Calculated properties

[r2SCANh] trigonal copper barium tin sulfide (P3_121, no. 152): volume of the unit cell = 555.6 Å³, number of formula units Z = 3
[rVV10] monoclinic VNi2Te6 (C2/m, no. 12): cell volume V (18 atoms) = 470.1 Å³, volume per atom = 26.11 Å³
[HSE] monoclinic Sr5Ti2N6 (C2/c, no. 15): unit cell volume (Z = 4) = 956.3 Å³
[PET-OMat-S (machine-learned potential)] tetragonal YNi2GeSb (I4mm, no. 107): conventional cell volume = 179.1 Å³, number of atoms in the cell = 10
[r²SCAN] rhombohedral SrSnF6 (R-3, no. 148): unit cell volume (hexagonal axes, Z = 3) = 478.8 Å³
[PET-OMat-S (machine-learned potential)] hexagonal Mg3Y3ZnSi2 (P-62m, no. 189): cell volume = 195.0 Å³, number of formula units Z = 1, volume per atom = 21.67 Å³
[DFT-LDA] Sn3S3Se2Te (P3m1): unit cell volume (Z = 1) = 206.6 Å³, volume per atom = 22.95 Å³
[r²SCAN] tetragonal CeMgOsSi (P4/nmm, no. 129): conventional cell volume (8 atoms) = 191.8 Å³
[r²SCAN] double perovskite Sr2YbRuO6: volume of the unit cell (Z = 2) = 268.0 Å³
[r²SCAN] orthorhombic K6Ir2O9 (Pmmn, no. 59): conventional cell volume (34 atoms) = 597.7 Å³
[GGA-PBEsol] cubic Cs2PdF6 (Fm-3m, no. 225): unit-cell volume = 714.6 Å³, number of formula units Z = 4
[HSE06+D3] TlAuBr3 (Cmc21): unit cell volume = 632.4 Å³, number of formula units Z = 4
[DFT-LDA] body-centered cubic ruthenium metal: unit-cell volume (2 atoms) = 27.20 Å³
[PET-MAD-S 1.6 (machine-learned potential)] rhombohedral PbZnSeTe (R3m, no. 160): volume of the unit cell (hexagonal axes, Z = 3) = 350.1 Å³
[GGA-PBEsol] tetragonal Zr2PdGe (P4/mmm, no. 123): volume of the conventional unit cell = 71.28 Å³, number of formula units Z = 1
[PET-OMat-S (machine-learned potential)] orthorhombic Ti3TaSi8 (C222, no. 21): unit-cell volume (Z = 2) = 343.0 Å³, volume per atom = 14.29 Å³
[DFT-LDA] cubic MgCd3O4 (P-43m, no. 215): unit cell volume = 116.6 Å³, number of formula units Z = 1
[GGA-PBEsol] rhombohedral Li3Fe3PdO8 (R-3m, no. 166): unit-cell volume (hexagonal axes, Z = 3) = 440.7 Å³
[r²SCAN] orthorhombic CeCoGa (Pnma, no. 62): unit cell volume (Z = 4) = 214.8 Å³
[r2SCAN+rVV10] rhombohedral Sc2GeTe (R-3m, no. 166): volume of the unit cell (hexagonal axes, Z = 3) = 277.4 Å³, volume per atom = 23.12 Å³
[r²SCAN] tetragonal Ag2CdGeSe4 (I-4, no. 82): unit cell volume (16 atoms) = 423.7 Å³
[PET-OMat-S (machine-learned potential)] triclinic Cd2CuC10N4O8H14Cl4 (P-1, no. 2): unit cell volume (43 atoms) = 567.8 Å³
[GGA-PBE] Th9CN2 (I4/mmm): unit cell volume = 607.9 Å³, number of atoms in the cell = 24
[r2SCAN+rVV10] tetragonal CuMg2InSe4 (I-42m, no. 121): cell volume V = 401.9 Å³, number of formula units Z = 2
[GGA-PBE] MoSi2-type TaNi2: cell volume V (6 atoms) = 79.63 Å³
[r²SCAN] tetragonal Ra2NdBiO6 (I4/m, no. 87): unit cell volume (20 atoms) = 345.2 Å³, volume per atom = 17.26 Å³
[r²SCAN] monoclinic thorium diphosphate (P2_1, no. 4): unit cell volume (80 atoms) = 1386 Å³
[r²SCAN] Ir2Sn4GeSi (P21): volume of the unit cell = 331.8 Å³, number of formula units Z = 2, volume per atom = 20.74 Å³
[r2SCAN+rVV10] orthorhombic Bi6Cr2O15 (Ccc2, no. 37): unit cell volume (Z = 4) = 1418 Å³
[r²SCAN] orthorhombic RbK2LiGe2Si2 (Pnma, no. 62): volume of the unit cell = 951.0 Å³, number of formula units Z = 4
[GGA-PBE] orthorhombic RhCo2 (Immm, no. 71): unit cell volume (6 atoms) = 73.32 Å³
[CHGNet 0.3.0 (machine-learned potential)] Pb2HfSnO6 (Pmm2): unit cell volume (Z = 1) = 144.3 Å³